Simulation summary

crystal  space group  functional  conventional cell volume (24 atoms) [Å³]  volume per atom [Å³]
tetragonal Fe2Sr3O5Cl2  I4/mmm  PBE+D3(BJ)  364.6  15.19